DFT results

Calculations on CaAg6Ga4 (P-6m2) with DFT-r2SCAN yield an interband contribution to ε2 at 0.5 eV of 103, an interband contribution to ε2 at 0.75 eV of 71, an interband contribution to ε2 at 1 eV of 46, an interband contribution to ε2 at 1.25 eV of 32, an interband contribution to ε2 at 1.5 eV of 18 and an interband contribution to ε2 at 2 eV of 13.